Mn3Co2 (space group No. 166) was studied in r²SCAN, where its μ_0M (r2SCAN) equals 0.00 T.